## Ca9Sn3O2 (space group P-3m1)
DFT-r2SCAN results
unit-cell volume (14 atoms): 348.9 Å³

## Zn6AlSn (space group R-3m)
PET-OMAD-S (machine-learned potential) results
cell volume V (hexagonal axes, Z = 3): 406.4 Å³

## Rb3ClI2 (space group P-3m1)
PBEsol+D3 results
conventional cell volume: 260.3 Å³
number of atoms in the cell: 6

## Rb4TeO5 (space group I4)
r2SCANh results
cell volume V (Z = 2): 405.6 Å³
volume per atom: 20.28 Å³

## KBiNb2O6 (space group I-42m)
DFT-r2SCAN results
conventional cell volume (Z = 2): 259.2 Å³

## CrCuSi2Te6 (space group R3)
rVV10 results
cell volume V (hexagonal axes, 30 atoms): 828.6 Å³

## Y4Ir7Ge6 (space group Im-3m)
DFT-r2SCAN results
unit-cell volume: 584.3 Å³
number of atoms in the cell: 34

## orpiment (As2S3)
PET-MAD-S 1.6+D3(BJ) (machine-learned potential) results
unit cell volume (20 atoms): 473.6 Å³

## Mg(IO3)2 (space group P21)
DFT-r2SCAN results
cell volume: 268.7 Å³
number of formula units Z: 2

## RhCo2NiAl4 (space group R-3m)
DFT-PBEsol results
volume of the conventional unit cell (hexagonal axes, Z = 3): 286.6 Å³
volume per atom: 11.94 Å³

## CrC (space group Cmcm)
DFT-PBEsol results
cell volume (8 atoms): 62.98 Å³
volume per atom: 7.872 Å³

## YWC2 (space group Pnma)
r2SCAN+D3(BJ)-ATM results
unit cell volume (Z = 4): 206.9 Å³
volume per atom: 12.93 Å³

## Ta3Nb2Al6 (space group Cmmm)
DFT-PBEsol results
cell volume V: 358.9 Å³
number of formula units Z: 2

## Cu3Bi2S2 (space group I213)
r2SCAN+rVV10 results
unit cell volume (28 atoms): 548.2 Å³

## CuNb2MoCo8 (space group P-4m2)
MACE-MPA-0 (machine-learned potential) results
conventional cell volume: 147.5 Å³
number of atoms in the cell: 12

## CuAl2 (space group Immm)
r2SCAN-L results
unit cell volume (6 atoms): 85.43 Å³

## Hf2AlC (space group R-3m)
r2SCAN+SOC results
unit cell volume (hexagonal axes, Z = 3): 197.8 Å³
volume per atom: 16.48 Å³

## LaCuAu2 (space group Cmcm)
DFT-r2SCAN results
unit cell volume (Z = 4): 345.2 Å³

## Sc3Hf2TaCo6 (space group Cmmm)
DFT-PBEsol results
unit cell volume: 355.3 Å³
number of formula units Z: 2

## Ti5Cu4Al (space group P4/mmm)
r2SCAN+rVV10 results
cell volume: 143.5 Å³
number of atoms in the cell: 10

## BeS (space group P63/mmc)
r2SCAN+rVV10 results
unit cell volume: 49.27 Å³
number of atoms in the cell: 4

## CoCuAl2 (space group P4mm)
DFT-PBEsol results
unit-cell volume: 50.41 Å³
number of atoms in the cell: 4

## SiO (space group R-3)
DFT-r2SCAN results
volume of the unit cell (hexagonal axes, 108 atoms): 1605 Å³
volume per atom: 14.86 Å³

## chalcopyrite AgInSe2 (space group I-42d)
DFT-PBEsol results
conventional cell volume: 436.6 Å³
number of formula units Z: 4

## sulvanite Cu3NbSe4 (space group P-43m)
MS2 results
unit cell volume: 177.1 Å³
number of formula units Z: 1
volume per atom: 22.14 Å³

## K2CuCdF6 (space group P4/mmm)
DFT-r2SCAN results
unit cell volume: 148.8 Å³
number of atoms in the cell: 10

## Ag5SbS4 (space group Cmc21)
PET-OMAD-S (machine-learned potential) results
unit cell volume: 797.5 Å³
number of formula units Z: 4

## La3MgC (space group C2/m)
DFT-r2SCAN results
unit cell volume (20 atoms): 572.6 Å³

## BaCaPb (space group Pnma)
DFT-r2SCAN results
conventional cell volume (12 atoms): 466.7 Å³

## LiYbO2 (space group R-3m)
DFT-PBEsol results
unit-cell volume (hexagonal axes, Z = 3): 136.1 Å³

## fcc Ca (space group Fm-3m)
rVV10 results
unit cell volume (4 atoms): 162.2 Å³
volume per atom: 40.54 Å³

## Ca2Co2RhIr2B4 (space group Fmmm)
DFT-r2SCAN results
volume of the conventional unit cell (44 atoms): 574.2 Å³